First-principles data

Task: estimate the r2SCAN result for Ga$_{2}$LaNi$_{4}$Zn (#166).
Answer: hyperbolic window width 0.00 eV and average interband ε₂ between 800 and 2500 nm 43

Task: estimate the r2SCAN result for Au$_{6}$InY$_{2}$ (#12).
Answer: hyperbolic window width 0.00 eV and average interband ε₂ between 800 and 2500 nm 42

Task: estimate the r2SCAN result for LaY2ScSe4 (P2/m).
Answer: hyperbolic window width 0.00 eV and average interband ε₂ between 800 and 2500 nm 4.2

Q: What does r2SCAN give for Ba$_{3}$InMg$_{2}$ (#65)?
A: The hyperbolic window width is 0.00 eV and the average interband ε₂ between 800 and 2500 nm is 25.

Q: What does r2SCAN give for Ga$_{2}$Ni$_{2}$Zr (#129)?
A: The hyperbolic window width is 0.00 eV and the average interband ε₂ between 800 and 2500 nm is 39.

Q: What does r2SCAN give for Al$_{2}$Cu$_{5}$Si (#139)?
A: The hyperbolic window width is 0.00 eV and the average interband ε₂ between 800 and 2500 nm is 35.

Q: What does r2SCAN give for AlOs$_{3}$Si$_{2}$ (#123)?
A: The hyperbolic window width is 0.00 eV and the average interband ε₂ between 800 and 2500 nm is 5.1.

Q: What does r2SCAN give for Ca$_{3}$Ga$_{4}$Ge$_{4}$ (#71)?
A: The hyperbolic window width is 0.00 eV and the average interband ε₂ between 800 and 2500 nm is 43.